Simulation summary

r²SCAN predicts that Ba₂LuScH₂O₄ (I4/mmm) has a volume of the conventional unit cell of 293.8 Å³ and a number of formula units Z of 2. HSE predicts that trigonal Mg₃As₂ has a volume of the conventional unit cell (5 atoms) of 105.9 Å³ and a volume per atom of 21.18 Å³. r2SCAN-L gives Cu7In (Fm-3m) a volume of the conventional unit cell of 415.1 Å³, a number of formula units Z of 4 and a volume per atom of 12.97 Å³. r²SCAN gives Zr₃WN₆ (R3) a volume of the conventional unit cell (hexagonal axes, Z = 12) of 1512 Å³ and a volume per atom of 12.60 Å³. PET-MAD-S 1.6 (machine-learned potential) gives MgTaPt₆ (Cmmm) a volume of the conventional unit cell of 248.2 Å³, a number of formula units Z of 2 and a volume per atom of 15.51 Å³. BEEF-vdW predicts that Y₂ZnIn (I4/mmm) has a volume of the conventional unit cell of 201.0 Å³, a number of atoms in the cell of 8 and a volume per atom of 25.13 Å³. PBE+U predicts that Na₇VO₆ (R3) has a volume of the conventional unit cell (hexagonal axes, Z = 3) of 543.1 Å³. GGA-PBE gives Cu₃ZnTe₄ (P-3m1) a volume of the conventional unit cell of 442.4 Å³ and a number of formula units Z of 2. MACE-MPA-0 (machine-learned potential) gives ZrAu3 (I4/mmm) a volume of the conventional unit cell (8 atoms) of 149.5 Å³. TPSS predicts that YAlN₂ (R-3m) has a volume of the conventional unit cell (hexagonal axes) of 138.2 Å³ and a number of atoms in the cell of 12. r2SCAN+D3(BJ) gives Rn (Im-3m) a volume of the conventional unit cell of 135.9 Å³ and a number of atoms in the cell of 2. r²SCAN gives LiCo₂Ge (Fm-3m) a volume of the conventional unit cell of 170.1 Å³ and a number of formula units Z of 4. r²SCAN gives NaBaW₂O₆ (P4/mmm) a volume of the conventional unit cell (Z = 1) of 124.7 Å³. r2SCAN+rVV10 gives Be₃Sb₂P₄ (P2₁/m) a volume of the conventional unit cell (Z = 4) of 702.0 Å³. r²SCAN gives Hg2SeS (P3121) a volume of the conventional unit cell of 320.2 Å³ and a number of formula units Z of 3. MACE-MPA-0 (machine-learned potential) gives ordered Mg₀.₈Zn₀.₂S₀.₄Te₀.₂Se₀.₄ (Cm) a volume of the conventional unit cell (20 atoms) of 523.3 Å³.